compound, symmetry, theory, remark, total magnetic moment per formula unit [μB]
BaAgPb2F8, P-1, r2SCAN, -, 0.00
Al2CrS4, Fd-3m, r2SCAN, -, 4.00
Mg2SiS4, Pc, r2SCAN, -, 0.00
KRuF6, R-3, SOGGA, other calculations of this phase find no net moment, 3.00
KNa5NiO4, Cc, PBE+U, another spin order may be lower, 2.00
Fe5Co, Cmmm, PBE, -, 13.42
Mg2Si, Fm-3m, r2SCAN, -, 0.00
Fe2Co3Si3, Amm2, PBEsol, another spin order may be lower, 1.58
PtPoI, P4_2/mmc, r2SCAN+rVV10, -, 0.00
Na2CeUTe4, P2/m, r2SCAN+rVV10, -, 0.00
LiCuSbO4, Imma, r2SCAN, the magnetic order is undecided, 1.00
Y3MgSn2, P4/mmm, r2SCAN, -, 0.11
ScNiSn, Pnma, r2SCAN+rVV10, -, 0.00
KBBr3, P2_1/c, r2SCAN, -, 0.00
Ni3Fe, R-3m, LAK, -, 5.01
GdZrO4, C2/m, r2SCAN+rVV10, -, 0.00
Mo3VS2Se6, P3m1, HSE06, another spin order may be lower, 1.35
LaTi3O6, C2/m, r2SCAN+U, -, 0.00
SrIrFeB2, I-4m2, r2SCAN+rVV10, another spin order may be lower, 1.09
TaRh6In5, P-3m1, r2SCAN, the magnetic order is undecided, 1.23
SrHf2CoP4, Cmcm, r2SCAN, -, 0.00
La2InAlH12, R-3, r2SCAN, -, 0.00
Cu3Zn2O5, P4_2/mmc, r2SCAN, -, 0.00
ZnBe2Si3N6, C2, r2SCAN, -, 0.00
Y2ZnRuO6, P2_1/c, r2SCAN, the magnetic order is undecided, 0.00
orthorhombic TiNiSi, -, r2SCANh, -, 0.00
Y5Tl2B8, R-3m, r2SCAN+rVV10, -, 0.00
Fe2CoNi, P4/mmm, r2SCAN+SOC, -, 7.89
FeCo2Be, Fm-3m, PBEsol, -, 4.3
Rb2Sn2Te3, P21/c, r2SCANh, -, 0.00
VAlN2, P-4m2, r2SCAN, another spin order may be lower, 2.0
Sc3GeN2, P6_3/mmc, r2SCAN+rVV10, -, 0.00